Compound & Symmetry & Functional & Remark & Total magnetic moment [μB/formula unit] \\
\hline
La2FeScO6 & P4/mmm & DFT (PBEsol) & another spin order may be lower & 2.44 \\